DFT results

Within PET-OMat-S+D3(BJ) (machine-learned potential), rhombohedral Ag3TaSSe3 in R3m, no. 160 is found to have an average volume per atom of 27.9 A^3/atom.